{"compound": "Tm2Pd2Pb", "space_group": "P4/mbm", "method": "r2SCAN meta-GGA", "shortest Pd–Pd distance [Å]": 2.77, "nearest-neighbour Tm–Pd distance [Å]": 2.85, "nearest-neighbour Pd–Pb distance [Å]": 3.07}
{"compound": "MoV₂Te₄", "space_group": "C2/m", "method": "DFT (PBEsol)", "remark": "doubtful", "ΔHf [eV per atom]": -0.18}
{"compound": "Sc₂NiZn₁₆", "space_group": "R3m", "method": "r2SCAN meta-GGA", "remark": "metallic, and in good metals electrons carry most of the heat", "Pugh ratio (K/G)": 2.00, "longitudinal speed of sound [km/s]": 4.88, "transverse wave speed cT [km/s]": 2.67, "average speed of sound [km/s]": 2.98, "ΘD [K]": 362, "κ_min [W/m·K]": 0.95}
{"compound": "Fe3Ni8", "space_group": "C2/m", "method": "r2SCAN meta-GGA", "rigidity modulus [GPa]": 95.7, "tensile modulus [GPa]": 249, "Poisson's ratio (μ)": 0.30, "density ρ [g/cm³]": 8.85, "bulk modulus B [GPa]": 208, "universal anisotropy index (5G_V/GR + KV/KR − 6)": 1.1}
{"compound": "Hf₂(CN₂)N₂", "space_group": "P3̄m1", "method": "r2SCAN meta-GGA", "density ρ [g/cm³]": 8.22, "energy relative to the most stable decomposition products [meV per atom]": -38, "cohesive energy [eV per atom]": 6.96}
{"compound": "GaTeF", "space_group": "Pnnm", "method": "r²SCAN+rVV10 shifted to the HSE06 gap", "refractive index in the long-wavelength limit": 2.42, "ion-clamped dielectric constant": 5.86, "refractive index n (λ = 589 nm)": 2.59, "Δn(λ → ∞)": 0.328, "birefringence value (Δn) at λ = 589 nm": 0.427, "Abbe number": 11}
{"compound": "Sr2InSn2", "space_group": "C2/m", "method": "HSE06 hybrid DFT", "computed SOC-corrected band gap [eV]": 0.00}
{"compound": "GaN/Ho₀.₇Ti₀.₃O₁.₂N₀.₃ interface", "method": "r²SCAN with hybrid band edges", "remark": "a learned potential made the glass; 4f levels left out", "valence band discontinuity (barrier for holes) [eV]": 0.167}
{"compound": "zeta-V₂O₅", "method": "r2SCAN meta-GGA", "density ρ [g/cm³]": 3.46, "cohesive energy [eV per atom]": 5.79, "expt.": "V2O5 (Pmmn): density = 3.357 g/cm³, cohesive energy = 5.6292 eV per atom (0 K)"}
{"compound": "KYS2", "space_group": "R-3m", "system": "on the lattice of KLaS2", "method": "CHGNet 0.3.0 (machine-learned potential)", "G_VRH [GPa]": 9.21, "aggregate Young's modulus Y (VRH) [GPa]": 23.60, "single-crystal elastic constant C11 [GPa]": 40.69, "single-crystal elastic constant C12 [GPa]": 14.56, "single-crystal elastic constant C13 [GPa]": 8.39, "single-crystal elastic constant C33 [GPa]": 24.59}
{"compound": "GeS0.25Se0.75", "space_group": "Pnma", "system": "random alloy", "method": "r²SCAN+rVV10", "energy of mixing [meV per atom]": 3.4, "regular-solution coefficient of the mixing energy [eV per shared site]": 0.036, "density ρ [g/cm³]": 5.03, "excess volume relative to Vegard's law [%]": 0.4}
{"compound": "SrAu₅In", "space_group": "I4̄m2", "method": "r2SCAN meta-GGA", "average volume per atom [A^3/atom]": 20.8}
{"compound": "CuZn3Se4", "space_group": "P-43m", "method": "r2SCAN meta-GGA", "C11 [GPa]": 82.6, "C12 [GPa]": 57.6, "C44 [GPa]": 30.8}
{"compound": "TiSi", "space_group": "P4/mmm", "method": "r2SCAN meta-GGA", "softest optical mode frequency at q = 0 (negative if unstable) [cm^-1]": 228.5}
{"compound": "Ag₂Ga₂Te₃Se", "space_group": "C2", "system": "point defect F_Se, Δμ at the growth limit of lowest defect ΔHf", "method": "r²SCAN+rVV10 with HSE06 band edges", "defect formation energy at mid-gap [eV]": 1.77}
{"compound": "CdGa4As4Se", "space_group": "R3m", "system": "N on Se's site, in the growth that favours it most", "method": "r²SCAN with HSE06 band edges", "defect formation energy at mid-gap [eV]": 1.43}
{"compound": "half-Heusler MgCuSn", "method": "r2SCAN meta-GGA", "remark": "metallic, and in good metals electrons carry most of the heat", "κel at 300 K from the Wiedemann–Franz relation [W/m·K]": 130, "Pugh ratio (K/G)": 1.87, "longitudinal speed of sound [km/s]": 4.65, "transverse wave speed cT [km/s]": 2.60, "average speed of sound [km/s]": 2.89, "ΘD [K]": 319, "κ_min [W/m·K]": 0.75}
{"compound": "Ru₂AlSi", "space_group": "P4/mmm", "system": "(110) surface plane, 6.2 Å thick", "method": "rVV10", "work function φ [eV]": 4.94}
{"compound": "SrGe₂", "space_group": "P3̄m1", "method": "optB86b-vdW", "ΔHf [eV per atom]": -0.56}
{"compound": "Cd3N2", "space_group": "C2/m", "method": "optB88-vdW", "density of states within about 0.4 eV of the Fermi energy [states/eV per atom]": 0.091}
{"compound": "Ni₂GaS₃", "space_group": "Cc", "method": "r²SCAN+U and PBEsol+U", "frequency of the strongest IR mode [cm^-1]": 340, "highest infrared intensity among the vibrational modes [km/mol]": 230, "ΣI_IR [km/mol]": 1193, "highest polar longitudinal optical phonon frequency [cm^-1]": 385}
{"compound": "Zn₂Ga₂Sn₂Bi₅Sb", "space_group": "C2", "method": "PET-OMat-S (machine-learned potential)", "ΔHf [eV per atom]": 0.07}
{"compound": "As₂O₃", "space_group": "C2", "system": "isolated sheet, 1 monolayer", "method": "DFT-LDA", "E_vac − E_VBM [eV]": 6.16}
{"compound": "HfO2", "space_group": "P42/nmc", "system": "-3.6% biaxial strain in the (001) plane", "method": "HSE06 hybrid DFT", "computed Eg [eV]": 6.37, "expt.": "unstrained HfO2 (phase not stated): band gap = 5.9 eV"}